When monoclinic La2AuP2O (C2/m) is calculated with HSE06 + spin-orbit coupling, the intrinsic σ/τ at 300 K is 0.081 ×10¹⁸ per Ω m s, the intrinsic σ/τ at 600 K is 1.2 ×10¹⁸ per Ω m s and the intrinsic σ/τ at 900 K is 3.7 ×10¹⁸ per Ω m s.